Simulation summary

With r2SCAN meta-GGA, we obtain for YMg$_2$Au$_2$Zn$_2$ [R-3m] an energy above the convex hull of 40 meV/atom, an E$_{coh}$ of 3.01 eV atom⁻¹, an electronic density of states at the Fermi level N(E$_F$) of 0.45 per eV per atom, a bare Sommerfeld coefficient of 7.42 mJ/(mol K²), a ρ$_{calc}$ of 8.03 g/cm^3 and a formation energy with SOC of -0.555 eV atom⁻¹. Calculations on Co$_2$TiGe [Fm-3m] with r2SCAN meta-GGA yield an energy above the convex hull of 0.0 meV/atom, an E$_{coh}$ of 5.01 eV atom⁻¹, an electronic density of states at the Fermi level N(E$_F$) of 0.20 per eV per atom, a bare Sommerfeld coefficient of 1.88 mJ/(mol K²) and a ρ$_{calc}$ of 8.10 g/cm^3. With r2SCAN meta-GGA, we obtain for La$_5$ZnSn$_2$ [I4/mcm] an energy above the convex hull of 83 meV/atom, an E$_{coh}$ of 4.02 eV atom⁻¹, an electronic density of states at the Fermi level N(E$_F$) of 0.84 per eV per atom, a bare Sommerfeld coefficient of 15.84 mJ/(mol K²), a ρ$_{calc}$ of 6.57 g/cm^3 and a formation energy with SOC of -0.561 eV atom⁻¹. With r2SCAN meta-GGA, we obtain for VPd5Pt2 [Pbam] an energy above the convex hull of 6 meV/atom, an E$_{coh}$ of 4.81 eV atom⁻¹, an electronic density of states at the Fermi level N(E$_F$) of 0.96 per eV per atom, a bare Sommerfeld coefficient of 18.08 mJ/(mol K²), a ρ$_{calc}$ of 13.71 g/cm^3 and a formation energy with SOC of -0.238 eV atom⁻¹. With r2SCAN meta-GGA, we obtain for Sr$_2$CuRhO$_6$ [I4/m] an energy above the convex hull of 25 meV/atom, an E$_{coh}$ of 4.73 eV atom⁻¹, an electronic density of states at the Fermi level N(E$_F$) of 0.21 per eV per atom, a bare Sommerfeld coefficient of 4.9 mJ/(mol K²) and a ρ$_{calc}$ of 6.08 g/cm^3. With r2SCAN meta-GGA, we obtain for Zr4Zn3In [P4/mmm] an energy above the convex hull of 35 meV/atom, an E$_{coh}$ of 4.02 eV atom⁻¹, an electronic density of states at the Fermi level N(E$_F$) of 0.47 per eV per atom, a bare Sommerfeld coefficient of 8.80 mJ/(mol K²) and a ρ$_{calc}$ of 7.28 g/cm^3. With r2SCAN meta-GGA, we obtain for MnInHfS$_3$ [Cmcm] an energy above the convex hull of 121 meV/atom, an E$_{coh}$ of 4.63 eV atom⁻¹, an electronic density of states at the Fermi level N(E$_F$) of 0.29 per eV per atom, a bare Sommerfeld coefficient of 4.14 mJ/(mol K²), a ρ$_{calc}$ of 5.88 g/cm^3 and a formation energy with SOC of -1.151 eV atom⁻¹. Calculations on V$_5$Mn$_4$Ir [P4/mmm] with r2SCAN meta-GGA yield an energy above the convex hull of 61 meV/atom, an E$_{coh}$ of 4.61 eV atom⁻¹, an electronic density of states at the Fermi level N(E$_F$) of 0.58 per eV per atom, a bare Sommerfeld coefficient of 13.7 mJ/(mol K²), a ρ$_{calc}$ of 8.23 g/cm^3 and a formation energy with SOC of -0.272 eV atom⁻¹. With r2SCAN meta-GGA, we obtain for Ta2MoSi2 [P4/mbm] an energy above the convex hull of 74 meV/atom, an E$_{coh}$ of 6.70 eV atom⁻¹, an electronic density of states at the Fermi level N(E$_F$) of 0.51 per eV per atom, a bare Sommerfeld coefficient of 6.05 mJ/(mol K²), a ρ$_{calc}$ of 11.25 g/cm^3 and a formation energy with SOC of -0.520 eV atom⁻¹. With r2SCAN meta-GGA, we obtain for Tb$_9$Sb$_5$O$_5$ [P4/n] (remark: 4f levels left out) an energy above the convex hull of 0.0 meV/atom, an electronic density of states at the Fermi level N(E$_F$) of 0.23 per eV per atom, a bare Sommerfeld coefficient of 10.3 mJ/(mol K²), a ρ$_{calc}$ of 8.11 g/cm^3 and a formation energy with SOC of -2.458 eV atom⁻¹. With r2SCAN meta-GGA, we obtain for YFe [Cmcm] an energy above the convex hull of 126 meV/atom, an E$_{coh}$ of 4.28 eV atom⁻¹, an electronic density of states at the Fermi level N(E$_F$) of 0.75 per eV per atom, a bare Sommerfeld coefficient of 3.52 mJ/(mol K²) and a ρ$_{calc}$ of 5.45 g/cm^3. Calculations on Ba$_2$Au$_3$InGe$_4$ [P-4m2] with r2SCAN meta-GGA yield an energy above the convex hull of 17 meV/atom, an E$_{coh}$ of 3.75 eV atom⁻¹, an electronic density of states at the Fermi level N(E$_F$) of 0.33 per eV per atom, a bare Sommerfeld coefficient of 7.8 mJ/(mol K²), a ρ$_{calc}$ of 9.03 g/cm^3 and a formation energy with SOC of -0.540 eV atom⁻¹. Calculations on CaRh6As4 [P-6m2] with r2SCAN meta-GGA yield an energy above the convex hull of 0.0 meV/atom, an E$_{coh}$ of 4.91 eV atom⁻¹, an electronic density of states at the Fermi level N(E$_F$) of 0.47 per eV per atom, a bare Sommerfeld coefficient of 12.2 mJ/(mol K²) and a ρ$_{calc}$ of 9.31 g/cm^3. Calculations on K$_2$Ag [P6/mmm] with r2SCAN meta-GGA yield an energy above the convex hull of 222 meV/atom, an E$_{coh}$ of 1.30 eV atom⁻¹, an electronic density of states at the Fermi level N(E$_F$) of 0.39 per eV per atom, a bare Sommerfeld coefficient of 2.73 mJ/(mol K²) and a ρ$_{calc}$ of 2.72 g/cm^3. With r2SCAN meta-GGA, we obtain for NbFe$_4$Ga [F-43m] an energy above the convex hull of 98 meV/atom, an E$_{coh}$ of 4.71 eV atom⁻¹, an electronic density of states at the Fermi level N(E$_F$) of 0.44 per eV per atom, a bare Sommerfeld coefficient of 6.24 mJ/(mol K²) and a ρ$_{calc}$ of 8.17 g/cm^3. With r2SCAN meta-GGA, we obtain for Pd$_2$In [C2/m] an energy above the convex hull of 0.0 meV/atom, an E$_{coh}$ of 4.09 eV atom⁻¹, an electronic density of states at the Fermi level N(E$_F$) of 0.26 per eV per atom, a bare Sommerfeld coefficient of 1.86 mJ/(mol K²) and a ρ$_{calc}$ of 11 g/cm^3.